GaMnNd3S7 (P63); r2SCAN and HSE06; highest electromechanical coupling k² in the thickness-shear mode: 16.0 %; maximum effective transverse piezoelectric stress constant of a clamped thin film: 1.20 C/m2; maximum harvesting FOM (e_31,f)²/(ε_0ε_r): 7.1 GPa
TaIrGe (F-43m); r2SCAN meta-GGA; highest electromechanical coupling k² in the thickness-shear mode: 0.0 %; maximum effective transverse piezoelectric stress constant of a clamped thin film: 0.01 C/m2; maximum harvesting FOM (e_31,f)²/(ε_0ε_r): 0 GPa
Bi2NiO6Pt (R3); r2SCAN+U and HSE06; highest electromechanical coupling k² in the thickness-shear mode: 9.9 %; maximum effective transverse piezoelectric stress constant of a clamped thin film: 2.00 C/m2; maximum harvesting FOM (e_31,f)²/(ε_0ε_r): 10.9 GPa
Cu2In2S5Zn (Cm); r2SCAN meta-GGA; highest electromechanical coupling k² in the thickness-shear mode: 1.9 %; maximum effective transverse piezoelectric stress constant of a clamped thin film: 0.28 C/m2; maximum harvesting FOM (e_31,f)²/(ε_0ε_r): 0.76 GPa
BiMg2O6Sb (R3); r2SCAN meta-GGA; highest electromechanical coupling k² in the thickness-shear mode: 1.7 %; maximum effective transverse piezoelectric stress constant of a clamped thin film: 0.65 C/m2; maximum harvesting FOM (e_31,f)²/(ε_0ε_r): 2.8 GPa